Computed values

crystal & symmetry & method & result \\
\hline
Ca2YbCu2O4Br2 & I4/mmm & r2SCAN+rVV10 & sizes of spin moments (with spin-orbit coupling, Yb) 0.49 μB; sizes of spin moments (with spin-orbit coupling, Cu) 0.18 μB \\
Fr2LiEuAt6 & Fm-3m & r2SCAN+rVV10 & sizes of spin moments (with spin-orbit coupling, Eu) 6.63 μB; net spin moment (with spin-orbit coupling) 6.43 μB per formula unit \\
Na3Bi3PaTe8 & R-3m & r2SCAN+rVV10 & sizes of spin moments (with spin-orbit coupling, Pa) 0.91 μB \\
Ba3Al2PuO8 & P-3m1 & r2SCAN+U & sizes of spin moments (with spin-orbit coupling, Pu) 3.37 μB; net spin moment (with spin-orbit coupling) 3.84 μB per formula unit \\
Tl3Mn2PaTe6 & C2/m & r2SCAN+rVV10 & sizes of spin moments (with spin-orbit coupling, Mn) 4.43 μB \\
CsTlNpTe3 & P21/m & r2SCAN+rVV10 & sizes of spin moments (with spin-orbit coupling, Np) 3.34 μB \\
Eu(TeO3)Cl & Pnma & r2SCAN & sizes of spin moments (with spin-orbit coupling, Eu) 5.90 μB; net spin moment (with spin-orbit coupling) 5.98 μB per formula unit \\
CrPd6Au5 & Immm & r2SCAN & sizes of spin moments (with spin-orbit coupling, Cr) 3.47 μB \\
Na3NpTi2S6 & C2/m & r2SCAN & sizes of spin moments (with spin-orbit coupling, Np) 3.22 μB; sizes of spin moments (with spin-orbit coupling, Ti) 0.92 μB; net spin moment (with spin-orbit coupling) 5.87 μB per formula unit \\
Sr2MgSbO6 & Fm-3m & r2SCAN & sizes of spin moments (with spin-orbit coupling, O) 0.16 μB; net spin moment (with spin-orbit coupling) 1.00 μB per formula unit \\
Tl2Cd3PuF12 & R-3m & r2SCAN+U & sizes of spin moments (with spin-orbit coupling, Pu) 3.34 μB; net spin moment (with spin-orbit coupling) 3.84 μB per formula unit \\
RbLi6IrO6 & R-3m & r2SCAN & sizes of spin moments (with spin-orbit coupling, Ir) 0.78 μB; sizes of spin moments (with spin-orbit coupling, O) 0.08 μB \\
Ca2CoPtN & P4/mmm & r2SCAN & sizes of spin moments (with spin-orbit coupling, Co) 1.40 μB \\
SrFe4Cm3O12 & Pm & r2SCAN+U & sizes of spin moments (with spin-orbit coupling, Fe) 3.82 μB; sizes of spin moments (with spin-orbit coupling, Cm) 6.20 μB; net spin moment (with spin-orbit coupling) 6.76 μB per formula unit \\
Ti2VNiIr2Al2 & P-4m2 & r2SCAN & sizes of spin moments (with spin-orbit coupling, V) 2.08 μB; sizes of spin moments (with spin-orbit coupling, Ni) 0.74 μB \\
Li2AcPuF8 & I-4 & r2SCAN+U & sizes of spin moments (with spin-orbit coupling, Pu) 4.31 μB; net spin moment (with spin-orbit coupling) 4.85 μB per formula unit \\
U2W3Si4 & P21/c & r2SCAN & sizes of spin moments (with spin-orbit coupling, U) 1.70 μB; net spin moment (with spin-orbit coupling) 4.00 μB per formula unit \\
Rb2Pt3NpO12 & R-3m & r2SCAN & sizes of spin moments (with spin-orbit coupling, Pt) 0.24 μB; net spin moment (with spin-orbit coupling) 2.55 μB per formula unit \\
K3AmSi2O7 & Cmcm & r2SCAN & sizes of spin moments (with spin-orbit coupling, Am) 5.26 μB; net spin moment (with spin-orbit coupling) 5.85 μB per formula unit \\
Cs3Hg2MnCl9 & R-3m & r2SCAN+U+rVV10 & sizes of spin moments (with spin-orbit coupling, Mn) 4.50 μB \\
RhPd2Pt8 & C2/m & r2SCAN & sizes of spin moments (with spin-orbit coupling, Rh) 0.75 μB; sizes of spin moments (with spin-orbit coupling, Pd) 0.16 μB; sizes of spin moments (with spin-orbit coupling, Pt) 0.22 μB; net spin moment (with spin-orbit coupling) 2.73 μB per formula unit \\
Sc2HfVO6 & R3 & r2SCAN+U & sizes of spin moments (with spin-orbit coupling, V) 2.21 μB \\
Na4PuO5 & I4/m & r2SCAN+U & sizes of spin moments (with spin-orbit coupling, Pu) 1.82 μB \\
LiMnPa2Se6 & R3 & r2SCAN+rVV10 & sizes of spin moments (with spin-orbit coupling, Mn) 4.33 μB \\